Computed values

r2SCAN+rVV10 predicts that LaOI (space group P4/nmm) has a net moment per formula unit of 0.00 μB.
r2SCAN predicts that SrYMgZr₂N₅ (space group P3m1) has a magnetic moment of 0.00 μB/formula unit.
HSEsol gives Ba₂Mg₄CoPt (space group Pm) (remark: another spin order may be lower) a total spin moment of 1.62 μB per formula unit.
TASK predicts that GdSCl (space group P4/nmm) (remark: another spin order may be lower) has a magnetic moment of 7.00 μB/formula unit.